Computed values

When SnBi<sub>3</sub>AsS<sub>7</sub> (#8) is calculated with GGA-PBEsol (remark: doubtful: the cell and its end members may not have kept one structure), the mixing energy relative to SnBi<sub>4</sub>S<sub>7</sub> and SnAs<sub>4</sub>S<sub>7</sub> in the Cm structure is 9.296 meV/atom.
We ran r²SCAN on Hf<sub>4</sub>CuZn<sub>3</sub> (#123) and found that its D(E<sub>F</sub>) is 0.62 per eV per atom.
We ran r2SCAN+rVV10 on C<sub>12</sub>H<sub>8</sub>N<sub>2</sub>O<sub>5</sub> (#15) and found that its elastic stiffness constant C<sub>46</sub> is 1.0 GPa.
We ran r²SCAN on Li<sub>4</sub>Ga (#166) and found that its Fermi-level DOS projected onto Ga 4s orbitals (per eV per Ga atom) is 0.035 and its Fermi-level DOS projected onto Ga 4p orbitals (per eV per Ga atom) is 1.10.
When potassium tetrafluoroargentate(II) (K<sub>2</sub>AgF<sub>4</sub>) (#14) is calculated with HSE, the max. abs. magnetic moment per Ag atom (within atomic spheres) is 0.61 μB.
We ran r2SCAN+rVV10 on Sr3Pd4Bi2 (C2/m) and found that its calculated bandgap is 0.00 eV.
We ran r2SCAN with HSE06 band edges on Ta on amorphous Al2O3 (remark: a learned potential made the glass; doubtful) and found that its hole Schottky barrier is 4.557 eV.
We ran r²SCAN on hexagonal tantalum diboride (uniaxially strained by -2% along [11-20]) and found that its strain averaged over the two transverse directions is 0.480 %.
We ran r2SCAN+rVV10 on Pb<sub>4</sub>Zr<sub>3</sub>TeO<sub>13</sub> (#160) and found that its ρ is 7.78 g/cm3, its formation energy with respect to competing phases is 4 meV/atom and its cohesive energy (E<sub>coh</sub>) is 5.71 eV per atom.
We ran HSE06 + spin-orbit coupling on conduction electrons in Li<sub>5</sub>NCl<sub>2</sub> (#166) and found that its maximum S²σ/τ at 300 K is 10 ×10¹⁰ W/(m K² s), its maximum S²σ/τ at 600 K is 31 ×10¹⁰ W/(m K² s) and its maximum S²σ/τ at 900 K is 55 ×10¹⁰ W/(m K² s).
When TaAuCu (#187) is calculated with GGA-PBEsol, the directionally averaged resistivity–mean free path product is 14.50 10⁻¹⁶ Ω m², the basal-plane ρλ is 28.17 10⁻¹⁶ Ω m², the product of resistivity and electron mean free path along the c direction is 7.356 10⁻¹⁶ Ω m², the Poisson's ratio (Hill) is 0.326, the isotropic aggregate V<sub>P</sub> is 4.430 km s⁻¹ and the transverse wave speed c<sub>T</sub> in a polycrystalline solid is 2.249 km s⁻¹.
We ran r2SCAN+rVV10 on Imm2 Cu2GeTe3(121) on Pnma LaGaO3(110) and found that its minimum distance across the interface d<sub>min</sub> is 1.83 angstrom and its interface dipole is 1.61 eV.